At the MACE-MPA-0 (machine-learned potential) level, Sc6Cr2InS3 (space group #12) (remark: not the ground state) shows a volume of the conventional unit cell of 487.1 Å³, a number of formula units Z of 2 and a volume per atom of 20.29 Å³. According to r2SCAN, In2SbAlN4 (space group #82) has a volume of the conventional unit cell (Z = 2) of 237.7 Å³. According to SevenNet-0 (machine-learned potential), Ga5PAsSb3 (space group #160) has a volume of the conventional unit cell (hexagonal axes, 30 atoms) of 801.6 Å³. At the r2SCAN level, Ba2ZrTiO6 (space group #99) shows a volume of the conventional unit cell of 139.5 Å³, a number of formula units Z of 1 and a volume per atom of 13.95 Å³.